Simulation summary

defect chalcopyrite Al2ZnSe4 | r2SCAN+rVV10 | density 4.35 g/cm³ | energy above competing phases -32 meV/atom | cohesive energy 3.83 eV/atom [measured: density = 4.37 g/cm³ (direct experimental density, not x-ray)]